Q: What does r2SCAN give for TiFeIn5 in No. 123?
A: The plasma energy is 2.82 eV, the Fermi velocity vF (rms) is 3.64 ×10⁵ m/s, the product of electrical resistivity ρ and carrier mean free path λ is 23.8 ×10⁻¹⁶ Ω m², the lowest free-carrier plasma energy is 2.63 eV, the maximum plasma energy ħω_p is 3.15 eV and the ρλ product along the best axis is 20.3 ×10⁻¹⁶ Ω m².

Q: What does r2SCAN give for CsOCN in No. 46?
A: The shortest C–N bond length is 1.19 angstrom, the shortest C–O bond length is 1.22 angstrom and the shortest Cs–O bond length is 3.24 angstrom.

Q: What does r2SCAN give for Mg3Pd2Sn2 in C2/m?
A: The Fermi-level DOS projected onto Pd 4d orbitals (per eV per Pd atom) is 0.16, the Fermi-level DOS projected onto Sn 5s orbitals (per eV per Sn atom) is 0.059 and the Fermi-level DOS projected onto Sn 5p orbitals (per eV per Sn atom) is 0.44.

Task: estimate the r²SCAN+rVV10 result for C6H8N2O in P21/c.
Answer: principal EFG component Vzz at the O site -12.6 ×10²¹ V/m², electric field gradient asymmetry η at the oxygen nucleus 0.75, modulus of the oxygen nuclear quadrupole coupling e²Qq/h 7.78 MHz and highest nuclear quadrupole resonance frequency of oxygen 2.15 MHz

Q: What does r²SCAN+rVV10 give for LiGaBr4 in No. 14?
A: The magnetic moment per atom is 0.0 Bohr magnetons per atom.

Task: estimate the PBEsol result for a neutral Sn vacancy (site 2 of 2) in Y8Sn5Bi in I-4 (28-atom cell, from the pure elements).
Answer: formation energy E_f 3.3 eV

Task: estimate the r²SCAN with HSE06 band edges result for tantalum at the zirconium position in Zr(PO4)F in No. 15.
Answer: 300 K emission peak width (FWHM) for capture of a VBM hole by the 0 charge state 0.85 eV

Q: What does PET-MAD-S 1.6 (machine-learned potential) give for Ca2Ir2AlSi in No. 99?
A: The lowest optical-branch frequency at the BZ center (negative for an imaginary mode) is 126.6 cm⁻¹.

Task: estimate the SCAN result for CuSi2 in No. 123 (remark: doubtful: it includes the strain energy of another functional's geometry).
Answer: ΔHf 0.3 eV atom⁻¹

Q: What does r2SCAN give for Zn2InGaO5 in No. 194 (for T = 300 K)?
A: The median mean free path (MFP) of heat-conducting phonons is 120 nm, the median group velocity vg of the heat carriers is 2.8 km/s and the median lifetime of the phonons responsible for heat conduction is 39 ps.

Task: estimate the PBEsol result for Pt2Ge2TeSe in No. 4 (4/4 superlattice).
Answer: atomic volume 19 Å3/atom

Q: What does r2SCAN give for Y2Pt3Si in No. 166 (remark: metallic, and in good metals electrons carry most of the heat)?
A: The electronic thermal conductivity from the Wiedemann–Franz law at 300 K is 41 W/(m K), the B/G is 2.12, the speed of longitudinal sound waves is 4.71 km/s, the transverse sound velocity is 2.53 km/s, the average elastic wave velocity vm is 2.83 km/s, the ΘD is 321 K and the minimum lattice contribution to the thermal conductivity is 0.79 W/(m K).